DFT results

| Crystal | Space group | Method | Remark | Result |
|---|---|---|---|---|
| LaCuAs | P-6m2 | DFT (PBEsol) | - | cell volume V (3 atoms) 62.48 Å³ |
| SrMg4Sc | F-43m | r2SCAN+D3(BJ) | - | unit cell volume (24 atoms) 632.1 Å³ |
| Li2ZnTi3O8 | P2_13 | DFT (r2SCAN) | - | cell volume V (56 atoms) 581.5 Å³ |
| TaNbN2 | P3m1 | DFT (PBEsol) | - | unit-cell volume (4 atoms) 51.33 Å³ |
| cubic perovskite KNiF3 | - | r2SCAN+U | - | volume of the conventional unit cell 64.75 Å³; number of formula units Z 1 |
| La2Cu8AlIn | Immm | DFT (r2SCAN) | - | cell volume 403.9 Å³; number of formula units Z 2 |
| Mn2Bi | P4/nmm | DFT (r2SCAN) | not the ground state; doubtful | cell volume (6 atoms) 121.4 Å³ |
| hcp Zn | P63/mmc | DFT (PBE) | - | unit cell volume (2 atoms) 27.31 Å³; volume per atom 13.65 Å³ |
| CdZnSSe | P-6m2 | DFT (PBEsol) | - | cell volume 153.7 Å³; number of formula units Z 2; volume per atom 19.22 Å³ |
| TiPtRu2 | P4/mmm | LAK | - | unit cell volume 59.22 Å³; number of formula units Z 1 |
| Ti3C | R-3c | MACE-MPA-0 (machine-learned potential) | - | unit cell volume (hexagonal axes) 337.8 Å³; number of atoms in the cell 24; volume per atom 14.08 Å³ |
| Zr2Cu | I4/mcm | PET-OMat-S (machine-learned potential) | - | unit-cell volume (Z = 4) 229.4 Å³; volume per atom 19.12 Å³ |